Calculated properties

At the r²SCAN+U level, MnMo₂O₄ (R3̄m, no. 166) shows a density of 5.88 g/cc and a formation energy with respect to competing phases of -40 meV/atom.